With HSE06 hybrid DFT, we obtain for trigonal Mg2CdP2 (P3m1, no. 156) a calculated minimum direct energy gap of 1.67 eV and a calculated band gap with SOC of 1.41 eV.

With r2SCAN meta-GGA, we obtain for rhombohedral BaIrCu2 (R3m, no. 160) an electronic density of states at the Fermi level N(E_F) of 0.42 per eV per atom.